Simulation summary

Y6MnBi2 [P-62m] by r2SCAN+rVV10 -> N(EF) 0.30 per eV per atom
Ba3Pt4Ga4 [Cmcm] by r²SCAN -> N(EF) 0.41 per eV per atom
Ti5Si2P [I4/mcm] by r²SCAN -> N(EF) 0.77 per eV per atom
ytterbium dialuminide [Fd-3m] by r²SCAN -> N(EF) 0.82 per eV per atom
Zn8In [I4/mmm] by r²SCAN -> N(EF) 0.28 per eV per atom
TaPt3Zn2 [P4/mmm] by r²SCAN -> N(EF) 0.34 per eV per atom
CoPd2Pt [P4mm] by r²SCAN -> N(EF) 0.87 per eV per atom
La3Pd6Sn5 [Pmmn] by r²SCAN -> N(EF) 0.48 per eV per atom
NiPdCu6 [P4/mmm] by r²SCAN -> N(EF) 0.43 per eV per atom
ScTi3Rh12 [P4/mmm] by r²SCAN -> N(EF) 0.95 per eV per atom
Ca2Ag6Sn [C2/m] by r²SCAN -> N(EF) 0.30 per eV per atom
Pd2PtB [Pmmn] by r²SCAN -> N(EF) 0.36 per eV per atom